DyAuGe (P6₃mc, no. 186) by r²SCAN + spin-orbit coupling (remark: The undoped crystal's own electrons and holes change the coefficient by 10 μV/K or more up to 10²⁰ per cm³ at 300 K, up to 10²⁰ at 600 K and up to 10²⁰ at 900 K, and the second set's often at heavier doping and lower temperature too. Those values, of which some even have their sign reversed, hang on the overlap, and on giving electrons and holes the same relaxation time. r2SCAN can close a real gap. In the DFT code and without spin-orbit coupling, HSE06 gives these bands no gap) → 300 K thermoelectric power (TEP) without doping -33 uV/K, 600 K thermoelectric power (TEP) without doping -27 uV/K, 900 K thermoelectric power (TEP) without doping -16 uV/K
SrCaZnSbP (Cmc2₁, no. 36) by r²SCAN + spin-orbit coupling (remark: The undoped crystal's own electrons and holes change the coefficient by 10 μV/K or more up to 10¹⁸ per cm³ at 600 K and up to 10¹⁹ at 900 K, and the second set's often at heavier doping and lower temperature too. Those values hang on the gap, and on giving electrons and holes the same relaxation time. r2SCAN usually makes a gap too narrow. HSE06 gives these bands a gap of 0.61 eV) → Seebeck coefficient along a at zero doping and T = 300 K 400 uV/K, Seebeck coefficient along a at zero doping and T = 600 K 228 uV/K, Seebeck coefficient along a at zero doping and T = 900 K 174 uV/K, undoped b-axis Seebeck coefficient at 300 K 309 uV/K, undoped b-axis Seebeck coefficient at 600 K 230 uV/K, undoped b-axis Seebeck coefficient at 900 K 194 uV/K
PdSe₆Br₂ (P-1, no. 2) by HSE06 + spin-orbit coupling → 900 K thermoelectric power (TEP) without doping -268 uV/K
PtGe₂Te₂Se₂ (C2/m, no. 12) by HSE06 + spin-orbit coupling → Seebeck coefficient along the maximum-conductivity direction at zero doping and T = 300 K -390 uV/K, Seebeck coefficient along the maximum-conductivity direction at zero doping and T = 600 K -180 uV/K, Seebeck coefficient along the maximum-conductivity direction at zero doping and T = 900 K -107 uV/K, intrinsic thermopower along the second most conductive direction at 300 K -392 uV/K, intrinsic thermopower along the second most conductive direction at 600 K -127 uV/K, intrinsic thermopower along the second most conductive direction at 900 K -43 uV/K
Ag₂CdGeTe₄ (I-4, no. 82) by HSE06 + spin-orbit coupling → 600 K thermoelectric power (TEP) without doping -290 uV/K, 900 K thermoelectric power (TEP) without doping -135 uV/K
wittichenite-type Cu₃SbS₃ by HSE06 + spin-orbit coupling → 900 K thermoelectric power (TEP) without doping -407 uV/K
Ce(SO₄)₂·4H₂O (Fddd, no. 70) by r²SCAN + spin-orbit coupling (remark: The undoped crystal's own electrons and holes change the coefficient by 10 μV/K or more up to 10¹⁸ per cm³ at 900 K, and the second set's often at heavier doping and lower temperature too. Those values hang on the gap, and on giving electrons and holes the same relaxation time. r2SCAN usually makes a gap too narrow. HSE06 gives these bands a gap of 2.56 eV; The holes are so heavy that they may hop rather than move in bands, which the calculation assumes) → 900 K thermoelectric power (TEP) without doping 772 uV/K
CuSiAsS (R3m, no. 160) by HSE06 + spin-orbit coupling → 600 K thermoelectric power (TEP) without doping -334 uV/K, 900 K thermoelectric power (TEP) without doping -262 uV/K
Ca₂W₃O₈ (Cm, no. 8) by HSE06 + spin-orbit coupling → 900 K thermoelectric power (TEP) without doping -72 uV/K
Hf2ZrN4 (Cmcm) by r²SCAN + spin-orbit coupling (remark: The undoped crystal's own electrons and holes change the coefficient by 10 μV/K or more up to 10¹⁸ per cm³ at 300 K, up to 10¹⁹ at 600 K and up to 10²⁰ at 900 K, and the second set's often at heavier doping and lower temperature too. Those values, of which some even have their sign reversed, hang on the gap, and on giving electrons and holes the same relaxation time. r2SCAN usually makes a gap too narrow. HSE06 gives these bands a gap of 0.72 eV) → Seebeck coefficient along a at zero doping and T = 300 K -483 uV/K, Seebeck coefficient along a at zero doping and T = 600 K -292 uV/K, Seebeck coefficient along a at zero doping and T = 900 K -219 uV/K, undoped b-axis Seebeck coefficient at 300 K -340 uV/K, undoped b-axis Seebeck coefficient at 600 K -174 uV/K, undoped b-axis Seebeck coefficient at 900 K -118 uV/K
CaSn5Se6 (C2/m) by r²SCAN + spin-orbit coupling (remark: The undoped crystal's own electrons and holes change the coefficient by 10 μV/K or more up to 10¹⁹ per cm³ at 600 K and up to 10¹⁹ at 900 K, and the second set's often at heavier doping and lower temperature too. Those values hang on the gap, and on giving electrons and holes the same relaxation time. r2SCAN usually makes a gap too narrow. HSE06 gives these bands a gap of 0.35 eV) → thermopower S at 300 K (undoped, direction of third-highest electrical conductivity) -109 uV/K, thermopower S at 600 K (undoped, direction of third-highest electrical conductivity) -48 uV/K, thermopower S at 900 K (undoped, direction of third-highest electrical conductivity) -35 uV/K
ZnAl₂B₂₈ (P1, no. 1) by HSE06 + spin-orbit coupling → 600 K thermoelectric power (TEP) without doping -117 uV/K, 900 K thermoelectric power (TEP) without doping -97 uV/K
Sc₂Mo₃Si₄ (Pnma, no. 62) by r²SCAN + spin-orbit coupling (remark: The undoped crystal's own electrons and holes change the coefficient by 10 μV/K or more up to 10²¹ per cm³ at 300 K, up to 10²¹ at 600 K and up to 10²¹ at 900 K, and the second set's often at heavier doping and lower temperature too. Those values, of which some even have their sign reversed, hang on the overlap, and on giving electrons and holes the same relaxation time. HSE06 gives these bands no gap) → 300 K thermoelectric power (TEP) without doping 10 uV/K, 600 K thermoelectric power (TEP) without doping -4 uV/K, 900 K thermoelectric power (TEP) without doping -14 uV/K
CuPt-type InGaP₂ by r²SCAN + spin-orbit coupling → Seebeck coefficient along a at zero doping and T = 600 K -481 uV/K, Seebeck coefficient along a at zero doping and T = 900 K -319 uV/K, undoped thermopower at 600 K with ∇T along c -595 uV/K, undoped thermopower at 900 K with ∇T along c -296 uV/K
PtCr₂O₈ (C2/m, no. 12) by r²SCAN + spin-orbit coupling (remark: The undoped crystal's own electrons and holes change the coefficient by 10 μV/K or more up to 10¹⁹ per cm³ at 900 K, and the second set's often at heavier doping and lower temperature too. Those values, of which some even have their sign reversed, hang on the gap, and on giving electrons and holes the same relaxation time. r2SCAN usually makes a gap too narrow. HSE06 gives these bands a gap of 2.12 eV) → Seebeck coefficient along the maximum-conductivity direction at zero doping and T = 600 K -108 uV/K, Seebeck coefficient along the maximum-conductivity direction at zero doping and T = 900 K -94 uV/K, intrinsic thermopower along the second most conductive direction at 600 K -956 uV/K, intrinsic thermopower along the second most conductive direction at 900 K -673 uV/K, thermopower S at 600 K (undoped, direction of third-highest electrical conductivity) 165 uV/K, thermopower S at 900 K (undoped, direction of third-highest electrical conductivity) 143 uV/K
CdZnTe₂ (I-42d, no. 122) by r²SCAN + spin-orbit coupling → 900 K thermoelectric power (TEP) without doping -439 uV/K
Mg₂ScNbN₄ (P2/m, no. 10) by r²SCAN + spin-orbit coupling (remark: The undoped crystal's own electrons and holes change the coefficient by 10 μV/K or more up to 10¹⁸ per cm³ at 600 K and up to 10¹⁹ at 900 K, and the second set's often at heavier doping and lower temperature too. Those values, of which some even have their sign reversed, hang on the gap, and on giving electrons and holes the same relaxation time. r2SCAN usually makes a gap too narrow. HSE06 gives these bands a gap of 1.08 eV) → 300 K thermoelectric power (TEP) without doping -245 uV/K, 600 K thermoelectric power (TEP) without doping -144 uV/K, 900 K thermoelectric power (TEP) without doping -102 uV/K
PtIn₆Ga₂O₈ (Fm-3m, no. 225) by r²SCAN + spin-orbit coupling (remark: The undoped crystal's own electrons and holes change the coefficient by 10 μV/K or more up to 10¹⁸ per cm³ at 600 K and up to 10¹⁹ at 900 K, and the second set's often at heavier doping and lower temperature too. Those values, of which some even have their sign reversed, hang on the gap, and on giving electrons and holes the same relaxation time. r2SCAN usually makes a gap too narrow. HSE06 gives these bands a gap of 1.47 eV; The holes are so heavy that they may hop rather than move in bands, which the calculation assumes) → 600 K thermoelectric power (TEP) without doping -624 uV/K, 900 K thermoelectric power (TEP) without doping -410 uV/K